Calculated properties

r2SCAN predicts that W$_7$Mo$_5$ in C2/m, No. 12 has a color coordinate L* of 80, a CIELAB a* of 0.00, a color parameter b* of 2 and a C* value in CIELAB color space of 2. r2SCAN gives Sr2CuRhO6 in I4/m a color coordinate L* of 66, a CIELAB a* of 2, a color parameter b* of 33 and a C* value in CIELAB color space of 33. r2SCAN gives RuIr$_2$Ga$_3$ in Cmmm, No. 65 a color coordinate L* of 71, a CIELAB a* of 1, a color parameter b* of -1 and a C* value in CIELAB color space of 1. r2SCAN predicts that Ti$_6$O$_2$N in P-31m, No. 162 has a color coordinate L* of 77, a CIELAB a* of 1, a color parameter b* of 0.00 and a C* value in CIELAB color space of 1. r2SCAN gives ScFe$_2$B$_2$C in I4/mmm, No. 139 a color coordinate L* of 80, a CIELAB a* of -1, a color parameter b* of 7 and a C* value in CIELAB color space of 7. r2SCAN gives FeCoGaAl in I-4m2, No. 119 a color coordinate L* of 76, a CIELAB a* of 4, a color parameter b* of 6 and a C* value in CIELAB color space of 8. r2SCAN gives Sr2Pt6GeAs in C2/m a color coordinate L* of 78, a CIELAB a* of 0.00, a color parameter b* of 1 and a C* value in CIELAB color space of 1. r2SCAN predicts that Y2PtAu3Al4 in P-4m2 has a color coordinate L* of 78, a CIELAB a* of 5, a color parameter b* of 10 and a C* value in CIELAB color space of 11. r2SCAN predicts that MgZrZn$_6$ in Amm2, No. 38 has a color coordinate L* of 82, a CIELAB a* of -1, a color parameter b* of 1 and a C* value in CIELAB color space of 1. r2SCAN gives Pd$_4$Cu$_3$Ga$_2$ in P-3m1, No. 164 a color coordinate L* of 82, a CIELAB a* of 1, a color parameter b* of 9 and a C* value in CIELAB color space of 9. r2SCAN predicts that Tm$_3$Rh$_3$Ga$_8$ in Immm, No. 71 has a color coordinate L* of 77, a CIELAB a* of 2, a color parameter b* of 2 and a C* value in CIELAB color space of 2. r2SCAN gives Y$_2$CuZn$_4$Al$_3$ in P-4m2, No. 115 a color coordinate L* of 76, a CIELAB a* of 0.00, a color parameter b* of 1 and a C* value in CIELAB color space of 1.